MoTi2Al in Fm-3m was studied in PET-OMat-S (machine-learned potential), where its frequency of the lowest Γ-point optical mode (negative values denote imaginary frequencies) equals 166.6 cm⁻¹.
YCuSTe in R-3m was studied in r²SCAN+D3(BJ), where its frequency of the lowest Γ-point optical mode (negative values denote imaginary frequencies) equals 12.93 cm⁻¹, its mean electronic dielectric constant ε∞ equals 9.287 and its mean long-wavelength refractive index equals 3.047.
ruthenium (-2% uniaxial strain along [1-100]) was studied in EAM (force field), where its frequency of the lowest Γ-point optical mode (negative values denote imaginary frequencies) equals 141.0 cm⁻¹.
Within HSE06, RhPt5 in Cmmm (+3% biaxial strain in the (010) plane, other dimensions held) is found to have a frequency of the lowest Γ-point optical mode (negative values denote imaginary frequencies) of 85.15 cm⁻¹.